Calculated properties

With DFT-r2SCAN, we obtain for ZnCd$_{7}$SeTe$_{7}$ (space group R3m) (biaxial ε$_{∥}$ = +2%, (0001) plane) a strain normal to the (0001) plane of -1.544 %.

Calculations on a film of monoclinic Y$_{2}$SiO$_{5}$(10$\bar{1}$) on orthorhombic CaH$_{2}$(001) with r²SCAN+rVV10 yield a work of separation of 1.43 J/m², a shortest distance across of 2.19 Å and an interface dipole of 0.505 eV.